When L12 FePd3 is calculated with DFT (r2SCAN), the cell volume is 57.65 Å³ and the number of atoms in the cell is 4.

When hexagonal Ti2P (titanium phosphide) [P-62m] is calculated with DFT (r2SCAN), the unit cell volume is 132.2 Å³ and the number of atoms in the cell is 9.

We ran DFT (r2SCAN) on TiPtNiGa [F-43m] and found that its unit cell volume is 223.2 Å³ and its number of formula units Z is 4.

We ran MS2 on monoclinic WHf2SiO8 [P2] and found that its volume of the unit cell is 127.2 Å³ and its number of atoms in the cell is 12.

We ran DFT (r2SCAN) on monoclinic In2H2O2SeS [Pm] and found that its unit cell volume is 132.1 Å³ and its number of atoms in the cell is 8.

We ran DFT (LDA) on cubic Ca3SiO5 (tricalcium silicate) [P-43m] and found that its cell volume (9 atoms) is 116.6 Å³.

When spinel MnSc2S4 is calculated with DFT (r2SCAN), the conventional cell volume (Z = 8) is 1193 Å³.

When orthorhombic K-La-Ti-Bi compound KLa4Ti12Bi18 [Fmm2] is calculated with r2SCAN+rVV10, the cell volume V (Z = 4) is 3700 Å³.

We ran PET-OMAD-S (machine-learned potential) on monoclinic La8Bi2As3PTe2 [C2/m] and found that its unit cell volume (Z = 2) is 999.7 Å³.

When orthorhombic W-Cu compound WCu [Pmma] is calculated with hybrid DFT (HSE06), the volume of the conventional unit cell (Z = 2) is 55.52 Å³.

We ran DFT-PBEsol on AuGaSTe [Fmmm] and found that its unit cell volume (Z = 8) is 680.3 Å³.

We ran DFT (r2SCAN) on tetragonal YbNbO4 (ytterbium niobate) [I41/amd] and found that its unit cell volume (24 atoms) is 334.3 Å³ and its volume per atom is 13.93 Å³.

When rhombohedral Y2ZnAs2Se [R3m] is calculated with r2SCAN+rVV10, the cell volume V (hexagonal axes, Z = 6) is 860.0 Å³ and the volume per atom is 23.89 Å³.

We ran DFT-PBEsol on ferroelectric LN [R3c] and found that its cell volume (hexagonal axes) is 315.6 Å³, its number of formula units Z is 6 and its volume per atom is 10.52 Å³.

When orthorhombic LiTiNO [Pmmn] is calculated with SevenNet-l3i5 (machine-learned potential), the unit cell volume is 74.52 Å³ and the number of formula units Z is 2.

We ran r2SCAN+SOC on orthorhombic ZrV2S (zirconium vanadium sulfide) [Cmcm] and found that its unit cell volume is 236.0 Å³, its number of formula units Z is 4 and its volume per atom is 14.75 Å³.

When monoclinic Au3InGaSb (gold indium gallium antimonide) [P21/m] is calculated with DFT (r2SCAN), the conventional cell volume (12 atoms) is 247.6 Å³ and the volume per atom is 20.63 Å³.

We ran DFT-PBEsol on hexagonal Ti-Rh-Co-Al compound Ti3Rh2CoAl3 [P-62m] and found that its unit cell volume (9 atoms) is 128.8 Å³.

When Pd4Al3Sn [R3] is calculated with DFT-PBE, the unit cell volume (hexagonal axes) is 379.6 Å³, the number of formula units Z is 3 and the volume per atom is 15.82 Å³.

We ran DFT (r2SCAN) on monoclinic PbAuAsO4 [P2/c] and found that its conventional cell volume (14 atoms) is 241.2 Å³ and its volume per atom is 17.23 Å³.

We ran r2SCAN+rVV10 on 1:2 ordered perovskite barium magnesium tantalate and found that its volume of the unit cell (Z = 1) is 203.4 Å³ and its volume per atom is 13.56 Å³.

When cubic NdN (neodymium mononitride) [Fm-3m] is calculated with PBE0, the unit cell volume (8 atoms) is 136.3 Å³.

When LiAg2 [Fd-3m] is calculated with DFT-PBEsol, the unit cell volume is 448.5 Å³ and the number of atoms in the cell is 24.

When monoclinic Cu2ZrTeSeS [C2/m] is calculated with DFT (r2SCAN), the unit cell volume (Z = 4) is 527.0 Å³.

We ran GFN1-xTB (tight binding) on monoclinic InGa2AlP4 (indium gallium aluminum phosphide) [Cm] and found that its unit cell volume is 366.6 Å³ and its number of atoms in the cell is 16.

When tetragonal Zr4Ti3NbGe4 (zirconium titanium niobium germanide) [I-42m] is calculated with DFT-PBEsol, the unit cell volume (24 atoms) is 426.0 Å³.

When CdBiO2Br [P21/m] is calculated with DFT-PBEsol, the unit cell volume (10 atoms) is 199.0 Å³ and the volume per atom is 19.90 Å³.

We ran DFT (r2SCAN) on orthorhombic Mo-Ru compound MoRu3 [Pmm2] and found that its cell volume V (Z = 1) is 55.96 Å³.

When Fe5Co2Pd2Ni [Amm2] is calculated with SevenNet-0 (machine-learned potential), the unit cell volume (20 atoms) is 250.6 Å³ and the volume per atom is 12.53 Å³.

When rhombohedral Li4Y3PaSe8 (lithium yttrium protactinium selenide) [R-3m] is calculated with DFT (r2SCAN), the unit-cell volume (hexagonal axes) is 1121 Å³ and the number of formula units Z is 3.

When BiSbSTe2 [Imm2] is calculated with SevenNet-l3i5 (machine-learned potential), the cell volume V (Z = 4) is 602.6 Å³ and the volume per atom is 30.13 Å³.

We ran PET-OMAD-S (machine-learned potential) on monoclinic ScAsS2 [C2/c] and found that its unit cell volume (16 atoms) is 338.4 Å³ and its volume per atom is 21.15 Å³.